Calculated properties

formula, space group, functional, remark, result
YIn2(BO3)3, C2/c, hybrid DFT (HSE06), -, unit-cell volume (Z = 4) 655.2 Å³
Na2AuSb, Cmcm, r²SCAN+rVV10, -, unit-cell volume (Z = 4) 401.8 Å³; volume per atom 25.11 Å³
tetragonal LiVCl₂F₄, I4/mmm, r²SCAN+rVV10, -, unit-cell volume (16 atoms) 270.1 Å³
monoclinic KSmP₂S₆, P2₁, r²SCAN+rVV10, -, unit-cell volume 470.2 Å³; number of atoms in the cell 20
tetragonal Na₂BaSrAs₂, P4̄m2, r²SCAN+D3(BJ), -, unit-cell volume (6 atoms) 193.9 Å³; volume per atom 32.32 Å³
monoclinic Au₃TiTe₄, P2/m, r²SCAN+rVV10, -, unit-cell volume (Z = 1) 209.9 Å³
monoclinic MgCdSn₂O₄, Pm, DFT-PBE, -, unit-cell volume 137.3 Å³; number of formula units Z 1
trigonal MnNiSe₂O₈, P3̄m1, DFT (r2SCAN), not the ground state, unit-cell volume 152.8 Å³; number of atoms in the cell 12